Simulation summary

[GFN1-xTB (tight binding)] Si3C (P-4m2): unit-cell volume = 64.14 Å³, number of atoms in the cell = 4
[r2SCAN] ZnBeTe2 (I-42d): unit cell volume (16 atoms) = 406.7 Å³, volume per atom = 25.42 Å³
[PBE] VNbSiGe (Pmmm): cell volume V (Z = 1) = 60.86 Å³
[PET-OMat-S (machine-learned potential)] BaAu2GaGe (F222): unit cell volume = 481.4 Å³, number of formula units Z = 4, volume per atom = 24.07 Å³
[r2SCAN] MgB2C2 (Cmce): conventional cell volume (80 atoms) = 760.8 Å³
[HSE06] C (Fd-3m): unit cell volume (8 atoms) = 44.56 Å³
[LAK] Ga2PdLi (Fm-3m): conventional cell volume (Z = 4) = 239.5 Å³, volume per atom = 14.97 Å³
[HSE06+D3] EuZn2P2 (P-3m1): conventional cell volume = 95.85 Å³, number of formula units Z = 1
[r2SCAN] YO2 (I41/amd): volume of the conventional unit cell = 211.3 Å³, number of atoms in the cell = 12
[LDA] Ga3InP3Sb (P3m1): volume of the conventional unit cell (8 atoms) = 184.0 Å³, volume per atom = 23.00 Å³
[r2SCAN] Pt2IrCo2 (I4/mmm): conventional cell volume = 134.3 Å³, number of formula units Z = 2, volume per atom = 13.43 Å³
[BEEF-vdW] Pd2ScMg2 (C2/m): cell volume (10 atoms) = 183.0 Å³